Within r2SCAN, SmMgPd (P-62m) is found to have a unit cell volume (9 atoms) of 201.2 Å³.
PdBeSi (P4/nmm) was studied in LDA, where its unit cell volume (Z = 2) equals 73.50 Å³.
Within PBEsol, Cu2ZnO4 (Fd-3m) (remark: doubtful: the run may have ended in a false, metastable or unconverged electronic or spin state) is found to have a unit cell volume of 566.0 Å³ and a number of formula units Z of 8.
LuMn5Bi6 (R-3) was studied in r2SCAN, where its unit cell volume (hexagonal axes) equals 923.4 Å³ and its number of atoms in the cell equals 36.
Within HSE06, Na2ZrF6 (sodium hexafluorozirconate) (Fm-3m) is found to have a unit cell volume of 569.5 Å³, a number of atoms in the cell of 36 and a volume per atom of 15.82 Å³.
Mg3SnSe2Te2 (Pmmm) was studied in PBEsol, where its unit cell volume (8 atoms) equals 198.3 Å³.
ZrTaIr6 (P4/mmm) was studied in r2SCAN, where its unit cell volume (8 atoms) equals 121.0 Å³.
Ba2SnVO6 (P4/mmm) was studied in PET-OMat-S (machine-learned potential), where its unit cell volume equals 137.8 Å³, its number of atoms in the cell equals 10 and its volume per atom equals 13.78 Å³.
Within r2SCAN+rVV10, CaSn5Se6 (C2/m) is found to have a unit cell volume of 645.8 Å³, a number of formula units Z of 2 and a volume per atom of 26.91 Å³.
Within r2SCAN, Hf10TlGa3C6Bi (P3m1) is found to have a unit cell volume of 351.1 Å³, a number of atoms in the cell of 21 and a volume per atom of 16.72 Å³.
Within LDA, Cs5CuAs2 (R-3m) is found to have a unit cell volume (hexagonal axes) of 841.2 Å³, a number of formula units Z of 3 and a volume per atom of 35.05 Å³.
Within r2SCAN, Ga2IrO5 (C2/c) is found to have a unit cell volume (Z = 4) of 319.0 Å³ and a volume per atom of 9.970 Å³.